First-principles data

At the r²SCAN+U+rVV10 level, monoclinic Cu2MoBr6 (C2/m) shows a field gradient Vzz (Cu) of -3.10 ×10²¹ V/m², a field gradient's asymmetry (Cu) of 0.98, a quadrupole coupling size (Cu) of 16.5 MHz, a highest NQR line (Cu) of 9.46 MHz, a field gradient Vzz (Mo) of -0.59 ×10²¹ V/m² and a field gradient's asymmetry (Mo) of 0.82.
At the r2SCAN level, tetragonal CeMg5Ru2 (P4_2/ncm) shows a field gradient Vzz (Ru) of 17.7 ×10²¹ V/m², a field gradient's asymmetry (Ru) of 0.42, a quadrupole coupling size (Ru) of 197 MHz and a highest NQR line (Ru) of 57.1 MHz.